| compound | symmetry | functional | remark | result | experiment |
|---|---|---|---|---|---|
| Co₂B₆O₁₂ClF₂N | R3̄, No. 148 | r²SCAN+U+rVV10 | - | density 3.13 g/cm³; energy above competing phases 46 meV/atom | - |
| Ni₇Co₂Y₃ | R3̄m, No. 166 | r2SCAN | - | density 7.72 g/cm³ | - |
| RhZr | Cmcm, No. 63 | r2SCAN | - | density 8.95 g/cm³; energy above competing phases 20 meV/atom; cohesive energy 6.42 eV/atom; states at Fermi level 0.70 per eV per atom | - |
| KNb3O8 | P21/c | r2SCAN | - | density 4.64 g/cm³; energy above competing phases 30 meV/atom; cohesive energy 6.40 eV/atom | - |
| Sr3AlWN5 | C2/c | r2SCAN | - | density 5.51 g/cm³; energy above competing phases 40 meV/atom; cohesive energy 5.32 eV/atom | - |
| FeCr2SnO6 | R3 | r2SCAN | - | density 5.903 g/cm³; mean distance to the nearest neighbour 1.992 Å; lattice constant a 5.139 Å; lattice constant c 13.82 Å; mean distance from the Fe site to its 6 nearest neighbours 2.120 Å | - |
| Sc₈Rb₃S₁₂ | P2/m, No. 10 | r²SCAN+rVV10 | - | density 3.21 g/cm³; energy above competing phases 33 meV/atom; cohesive energy 5.28 eV/atom; states at Fermi level 0.29 per eV per atom | - |
| GaAs₂O₆ | P6₃, No. 173 | r2SCAN | - | density 4.54 g/cm³; energy above competing phases 1 meV/atom; cohesive energy 4.36 eV/atom | - |
| ordered Ba₂.₅Sr₃.₅ScInIr₂O₁₂ | P2, No. 3 | r2SCAN | - | density 7.15 g/cm³; energy above competing phases 25 meV/atom; cohesive energy 5.51 eV/atom | - |
| VFeHgO₄ | F4̄3m, No. 216 | r²SCAN+U | - | density 4.41 g/cm³; energy above competing phases 70 meV/atom | - |
| SnZn₆Sc₆Ge₂ | C2/m, No. 12 | r2SCAN | - | density 5.655 g/cm³; mean distance to the nearest neighbour 2.651 Å; lattice constant a 7.730 Å; lattice constant b 13.26 Å; lattice constant c 5.322 Å; β of the conventional cell 94.36 ° | - |
| W₃TiN₄ | Pm3̄m, No. 221 | r2SCAN | - | density 13.64 g/cm³; cohesive energy 6.28 eV/atom; states at Fermi level 0.58 per eV per atom | - |
| Ga5P2Sb3 | I-4m2 | r2SCAN | - | density 5.118 g/cm³; mean distance to the nearest neighbour 2.506 Å; lattice constant a 4.144 Å; lattice constant c 29.31 Å; mean distance from the Ga site to its 4 nearest neighbours 2.541 Å | - |
| alpha-Fe₂O₃ | R3̄c, No. 167 | r²SCAN+U | - | density 5.23 g/cm³; energy above competing phases -110 meV/atom | density 5.3 g/cm³ (native mineral) |
| TaHf₁₁Cs₂Te₈ | Cmmm, No. 65 | r²SCAN+rVV10 | - | density 8.96 g/cm³; energy above competing phases 6 meV/atom; cohesive energy 5.44 eV/atom; states at Fermi level 0.48 per eV per atom | - |
| Cd₅Ag | P4/mmm, No. 123 | PBEsol | - | density 9.294 g/cm³; mean distance to the nearest neighbour 2.992 Å; lattice constant a 3.056 Å; lattice constant c 12.82 Å; mean distance from the Cd site to its 12 nearest neighbours 3.060 Å | - |
| Ni3Zn | I4/mmm | r2SCAN | - | density 9.09 g/cm³; energy above competing phases 21 meV/atom; cohesive energy 3.94 eV/atom; states at Fermi level 0.75 per eV per atom | - |
| Y₂GeAs | Cmcm, No. 63 | r²SCAN+rVV10 | - | density 5.70 g/cm³; energy above competing phases 20 meV/atom; cohesive energy 5.36 eV/atom; states at Fermi level 0.31 per eV per atom | - |
| Pd₃TeSe₅ | R3, No. 146 | r²SCAN+D3(BJ) | - | density 7.569 g/cm³; mean distance to the nearest neighbour 2.544 Å; lattice constant a 6.574 Å; lattice constant c 14.80 Å; mean distance from the Pd site to its 6 nearest neighbours 2.554 Å | - |
| Ge-III | - | r2SCAN | - | density 5.77 g/cm³; energy above competing phases 177 meV/atom; cohesive energy 3.70 eV/atom | density 5880 kg/m³ (γ, tP12, metastable, decompressed from high pressure); Ge (diamond, Fd-3m): cohesive energy 3.9 eV per atom |
| Sc₃Ge₄ | Cmcm, No. 63 | r2SCAN | - | density 5.32 g/cm³; energy above competing phases 26 meV/atom; cohesive energy 4.68 eV/atom; states at Fermi level 0.30 per eV per atom | - |
| amorphous Ge₁₄Sb₂₃Se₆₃ | - | a learned potential | - | density 4.650 g/cm³; number density 31.848 atoms/nm³ | - |
| AlY₃O₆ | R3̄, No. 148 | r²SCAN+rVV10 | - | density 5.00 g/cm³; energy above competing phases 65 meV/atom; cohesive energy 7.14 eV/atom | - |
| Cs3YF6 | Fm-3m | PBEsol | - | density 4.159 g/cm³; mean distance to the nearest neighbour 2.488 Å; lattice constant a 9.867 Å; mean distance from the Y site to its 6 nearest neighbours 2.156 Å | - |
| SbF₃ | R3m, No. 160 | r²SCAN+rVV10 | - | density 4.69 g/cm³; cohesive energy 3.87 eV/atom | SbF3 (Ama2): cohesive energy 352 kcal/mol (298 K); SbF3 (orthorhombic, Ama2): density 4.379 g/cm³ (294 K) |
| Dy₃S₄ | I4̄3d, No. 220 | r2SCAN | - | density 7.18 g/cm³; energy above competing phases 103 meV/atom; states at Fermi level 0.60 per eV per atom | - |
| K2B4N5H | P21/c | r2SCAN | - | density 1.95 g/cm³; cohesive energy 5.42 eV/atom | - |
| half-Heusler TiPtGe | F-43m | r2SCAN | - | density 9.97 g/cm³; energy above competing phases -234 meV/atom; cohesive energy 5.71 eV/atom | - |
| Pd₆MgNp | P4/mmm, No. 123 | r2SCAN | - | density 11.41 g/cm³; energy above competing phases 20 meV/atom; cohesive energy 4.45 eV/atom | - |
| Ca3Ga3Al | Imm2 | r2SCAN | - | density 3.44 g/cm³; energy above competing phases 26 meV/atom; cohesive energy 3.12 eV/atom; states at Fermi level 0.44 per eV per atom | - |
| MoFeO₄ | P4̄2₁m, No. 113 | r²SCAN+U | - | density 5.49 g/cm³; energy above competing phases 12 meV/atom | MoFeO4 (β (MnMoO4 type, monoclinic), C2/m): density 4.368 g/cm³ (X-ray density) |
| amorphous Co₇₂P₁₅Ta₁₃ | - | r2SCAN | a learned potential made the glass | density 10.016 g/cm³; mean coordination 12.08; mean bond length 2.543 Å; formation energy -0.119 eV/atom | - |